wurtzite AlN (space group P6_3mc, no. 186), defect pair of a beryllium-on-aluminum substitution and a carbon-on-nitrogen substitution (Be_Al–C_N) by DFT-HSE06 (remark: Be_Al–C_N(+6) can rearrange into a lower defect; Be_Al–C_N(+6) may not be converged; Be_Al–C_N(+4) may not be converged) -> transition level above valence band (+6/+4) 0.12 eV, transition level below conduction band (+6/+4) 5.48 eV
TiAg2CaS4 (space group I-42m, no. 121) by r²SCAN shifted to the HSE06 gap -> refractive index at long wavelengths 2.47, electronic permittivity 6.09, refractive index at 589 nm 2.75, birefringence at long wavelengths 0.050, birefringence at 589 nm 0.118, onset of direct absorption at 1 per μm 2.55 eV
C11H14ClN3O2S (space group P-1, no. 2) by r²SCAN+rVV10 -> quadrupole coupling size (Cl) 69.1 MHz, highest NQR line (Cl) 34.7 MHz
W5Mo (space group P-3m1), on the lattice of Ta5Mo by PBEsol+DMFT -> largest lasting moment of a d shell in the paramagnet 0.070 μB, largest instantaneous moment of a d shell 1.732 μB, mass enhancement of the quasiparticles 1.020
CaSbCl6 (space group C2/m, no. 12) by r²SCAN+rVV10 -> computed least direct gap 0.42 eV, computed band gap with spin-orbit coupling 0.36 eV
GaCd2CuS4 (space group I-42m, no. 121), -1.5% [001] uniaxial strain, lateral dimensions fixed by PBEsol0 -> computed band gap 2.53 eV
monoclinic ZrO2, defect pair of a magnesium-on-zirconium substitution and a missing oxygen atom (Mg_Zr–V_O) by DFT-HSE06 (remark: the host may rearrange around Mg_Zr–v_O(+2); the host may rearrange around Mg_Zr(+2)) -> binding energy (positive if they attract) (Fermi level at the host's own trapped hole's level) 0.41 eV
Ga4ZnCa5 (space group P4/mmm, no. 123) by DFT-r2SCAN -> states at the Fermi level 0.46 per eV per atom
Hf4N3 (space group I4/mmm, no. 139), using the Nb4N3 cell parameters by DFT-HSE06 -> density of states within about 0.2 eV of the Fermi level 0.353 states/eV per atom
Ti3O5 (space group C2/m, no. 12) by r²SCAN+U -> highest phonon frequency 815 cm-1, highest longitudinal phonon frequency at gamma 815 cm-1, mean phonon frequency 374 cm-1, Debye temperature of the mean phonon frequency 718 K, widest phonon gap 0 cm-1, zero point energy 69.6 meV/atom
chalcopyrite SnZnSb2, aluminum-on-zinc substitution (Al_Zn) by r²SCAN+rVV10 with HSE06 band edges -> transition level above valence band (+1/0) 0.57 eV, transition level below conduction band (+1/0) 0.00 eV
C4H12Cl4Se2Te (space group P2_1/c, no. 14) by DFT-HSE06 -> computed least direct gap 2.36 eV, computed band gap with spin-orbit coupling 2.14 eV, computed least direct gap with spin-orbit coupling 2.14 eV
VTi2MgO6 (space group R3, no. 146) by r²SCAN+U and HSE06 -> elastic constant (C11) 319 GPa, elastic constant (C12) 137 GPa, elastic constant (C13) 122 GPa, elastic constant (C33) 284 GPa, elastic constant (C44) 82.3 GPa, elastic constant (C14) 7.6 GPa
GeSeS (space group P21/c) by r²SCANh (remark: without LO-TO splitting) -> top optical phonon 412 cm⁻¹
FeO (space group C2/c), (111) surface, ending in O over 2 Fe by r²SCAN+U -> empty surface states below conduction bottom 0.35 eV, tensile surface stress averaged over directions 2.3 N/m
ZnPdDy (space group P-62m, no. 189) by DFT-r2SCAN -> nearest neighbours (Pd–Zn) 2.63 Å, nearest neighbours (Dy–Pd) 2.91 Å
RhNiMg2Sb2 (space group Ibam, no. 72) by DFT-r2SCAN -> field gradient Vzz (Mg) -0.67 ×10²¹ V/m², field gradient's asymmetry (Mg) 0.21, quadrupole coupling size (Mg) 3.24 MHz, highest NQR line (Mg) 0.965 MHz, field gradient Vzz (Ni) 2.31 ×10²¹ V/m², field gradient's asymmetry (Ni) 0.52
CaLiAsO4 (space group Pnma, no. 62) by DFT-r2SCAN -> shear modulus 33 GPa, Young's modulus 86 GPa
TiY4N5 (1 3 0) surface (space group I4, no. 79) by DFT-r2SCAN -> work function 1.85 eV
Zn2BaSb2 (space group Pnma, no. 62), T = 300 K by r²SCAN+rVV10 -> median speed (heat carriers along the best direction) 1.3 km/s, median lifetime (heat carriers along the best direction) 6.6 ps
Be23Ti6 (space group Fm-3m, no. 225) by DFT-r2SCAN -> electrons per atom (filled shells, Ti 3d) 2.8, band centre from the Fermi level (filled shells, Ti 3d) -1.48 eV
La/Ge(100) metal-semiconductor junction by DFT-r2SCAN -> interface energy -3.05 J/m²
ScRh3Ga2 (space group Cmmm) by DFT-r2SCAN -> mean interband ε2 from 800 to 2500 nm 26
Fm-3m Cu(100) on Pm-3m NdCd(100) by r²SCAN+rVV10 -> work of separation 2.52 J/m², shortest distance across 2.69 Å, contact potential 1.62 eV